DFT results

| Formula | Space group | Functional | Result |
|---|---|---|---|
| InBiTe2 | Cm | DFT-HSE06 | unit cell volume 281.2 Å³; number of atoms in the cell 8 |
| CsCl-type CaTl | Pm-3m, cubic | DFT-PBEsol | unit cell volume 55.47 Å³; number of atoms in the cell 2 |
| LiBa4Ta3O12 | P63mc, hexagonal | r2SCAN+D4 | unit cell volume (Z = 2) 554.0 Å³; volume per atom 13.85 Å³ |
| BaMgAg2 | R-3m, rhombohedral | BEEF-vdW | unit cell volume (hexagonal axes, Z = 3) 355.9 Å³; volume per atom 29.66 Å³ |
| Au7Zn2Ga2 | Imm2, orthorhombic | MACE-MPA-0 (machine-learned potential) | unit cell volume (22 atoms) 385.0 Å³; volume per atom 17.50 Å³ |
| YRhAuAg | Pmmm, orthorhombic | DFT-HSE06 | unit cell volume (Z = 1) 72.60 Å³; volume per atom 18.15 Å³ |
| TaNb2VSe8 | R3m | r2SCAN+rVV10 | unit cell volume (hexagonal axes) 790.2 Å³; number of atoms in the cell 36 |
| Ta2NbPN2 | Pm, monoclinic | DFT-r2SCAN | unit cell volume (Z = 1) 80.24 Å³; volume per atom 13.37 Å³ |
| Cu3GaTe4 | Pmn21 | r2SCAN+rVV10 | unit cell volume (16 atoms) 409.6 Å³ |
| YSc3Ga4 | P4/mmm, tetragonal | DFT-r2SCAN | unit cell volume (Z = 1) 157.3 Å³; volume per atom 19.66 Å³ |
| CaFeGe | P4/nmm, tetragonal | r2SCAN+rVV10 | unit cell volume 118.9 Å³; number of formula units Z 2; volume per atom 19.81 Å³ |
| NaLiLu2O4 | I-4m2, tetragonal | DFT-HSE06 | unit cell volume (16 atoms) 198.9 Å³ |
| Ga2AlP3 | P3m1, trigonal | DFT (LDA) | unit cell volume 119.0 Å³; number of formula units Z 1; volume per atom 19.83 Å³ |
| Ca3Fe2O5F2 | I4/mmm, tetragonal | MACE-MPA-0 (machine-learned potential) | unit cell volume 311.2 Å³; number of atoms in the cell 24; volume per atom 12.96 Å³ |
| ordered GeTe0.125Se0.875 | P-1, triclinic | r2SCAN+D4 | unit cell volume 788.2 Å³; number of atoms in the cell 32; volume per atom 24.63 Å³ |
| InF (indium monofluoride) | Fm-3m, cubic | r2SCAN+rVV10 | unit cell volume 160.9 Å³; number of atoms in the cell 8 |
| Pb | I4/mmm | DFT-r2SCAN | unit cell volume 62.25 Å³; number of atoms in the cell 2; volume per atom 31.13 Å³ |
| YSc2N3 | P21/m, monoclinic | PET-OMat-S (machine-learned potential) | unit cell volume 151.3 Å³; number of atoms in the cell 12 |
| TlPbY15Ni15O56 | R-3m | r2SCAN+U | unit cell volume (hexagonal axes, 264 atoms) 2883 Å³; volume per atom 10.92 Å³ |
| Ba4P2O | Cmce, orthorhombic | r2SCAN+rVV10 | unit cell volume (28 atoms) 878.9 Å³ |
| ZrCrP | P4/nmm, tetragonal | DFT-r2SCAN | unit cell volume 92.40 Å³; number of atoms in the cell 6 |
| InGa4Sb5 | R3m, rhombohedral | PET-OMAD-S+D3(BJ) (machine-learned potential) | unit cell volume (hexagonal axes) 858.9 Å³; number of formula units Z 3; volume per atom 28.63 Å³ |
| RaAl2Se4 | P2/m | HSEsol | unit cell volume (7 atoms) 219.9 Å³; volume per atom 31.41 Å³ |
| LaGdRhTe3 | Cmcm | DFT-r2SCAN | unit cell volume (24 atoms) 680.4 Å³ |